DFT results

1T-HfSe₂ (P-3m1, #164) (under biaxial strain of -3.6% in the (0001) plane) was studied in PET-OMat-S+D3(BJ) (machine-learned potential), where its directionally averaged lattice thermal conductivity κL at 300 K equals 8.842 W/m-K, its lattice contribution to the thermal conductivity normal to the c axis at 300 K equals 12.02 W/m-K, its κph ∥ c at 300 K equals 2.478 W/m-K and its directionally averaged lattice thermal conductivity at 300 K without isotope scattering equals 8.997 W/m-K. Within r²SCAN, Si₂SeO₃ (C2, #5) (remark: doubtful: two programs disagree under PBEsol) is found to have a directionally averaged lattice thermal conductivity κL at 300 K of 8.906 W/m-K and a directionally averaged lattice thermal conductivity at 300 K without isotope scattering of 9.012 W/m-K. Within r²SCAN, LiTaRuGe (F-43m, #216) is found to have a directionally averaged lattice thermal conductivity κL at 300 K of 21.56 W/m-K and a directionally averaged lattice thermal conductivity at 300 K without isotope scattering of 23.86 W/m-K. Within GGA-PBEsol, ordered MgS₀.₅Se₀.₅ (R-3m, #166) (remark: doubtful) is found to have a directionally averaged lattice thermal conductivity κL at 300 K of 5.577 W/m-K, a lattice contribution to the thermal conductivity normal to the c axis at 300 K of 5.526 W/m-K, a κph ∥ c at 300 K of 5.680 W/m-K and a directionally averaged lattice thermal conductivity at 300 K without isotope scattering of 5.745 W/m-K. Within PET-MAD-S 1.6 (machine-learned potential), Mg₂ZnAs₂ (P3m1, #156) (under biaxial strain of -0.75% in the (0001) plane) is found to have a directionally averaged lattice thermal conductivity κL at 300 K of 1.868 W/m-K, a lattice contribution to the thermal conductivity normal to the c axis at 300 K of 2.229 W/m-K, a κph ∥ c at 300 K of 1.146 W/m-K and a directionally averaged lattice thermal conductivity at 300 K without isotope scattering of 1.885 W/m-K. Ga₂AlN₃ (I-4m2, #119) (P = 10 GPa) was studied in PET-OMAD-S (machine-learned potential), where its directionally averaged lattice thermal conductivity κL at 300 K equals 134.9 W/m-K, its lattice contribution to the thermal conductivity normal to the c axis at 300 K equals 149.2 W/m-K and its directionally averaged lattice thermal conductivity at 300 K without isotope scattering equals 149.3 W/m-K.